Within rigid-ion Morse (force field), SrCa5O6 in C2/m is found to have a volume of the unit cell of 339.4 Å³ and a number of atoms in the cell of 24.
Within PBE+D3(BJ), 1T-SnSe2 in P-3m1 is found to have a volume of the unit cell (3 atoms) of 76.75 Å³ and a volume per atom of 25.58 Å³.
Within SevenNet-l3i5 (machine-learned potential), TaNbW5Mo in R3m is found to have a volume of the unit cell (hexagonal axes) of 396.6 Å³ and a number of atoms in the cell of 24.
cubic gallium(III) arsenide was studied in DFT (r2SCAN), where its volume of the unit cell (Z = 4) equals 181.8 Å³.
Within rVV10, ZnBiP in P3m1 is found to have a volume of the unit cell (3 atoms) of 67.70 Å³ and a volume per atom of 22.57 Å³.
Sr2EuNbO6 in P21/c was studied in DFT (r2SCAN), where its volume of the unit cell (Z = 2) equals 288.4 Å³ and its volume per atom equals 14.42 Å³.
Mg4SSe2Te in Amm2 was studied in DFT (LDA), where its volume of the unit cell (16 atoms) equals 417.9 Å³.
wurtz-kesterite Li2CoSnS4 was studied in DFT (r2SCAN), where its volume of the unit cell equals 339.4 Å³ and its number of atoms in the cell equals 16.
Within PBE+D3(BJ), K8SeO3 in Pm-3m is found to have a volume of the unit cell of 302.4 Å³ and a number of atoms in the cell of 12.
Within PET-OMat-S (machine-learned potential), CaMg3H8 in Immm is found to have a volume of the unit cell of 276.1 Å³ and a number of formula units Z of 2.
GaInPSb in I212121 was studied in DFT (LDA), where its volume of the unit cell equals 418.4 Å³ and its number of formula units Z equals 4.
Within DFT-PBE, Sn2Ge2Te3Se in Cm is found to have a volume of the unit cell of 482.6 Å³ and a number of formula units Z of 2.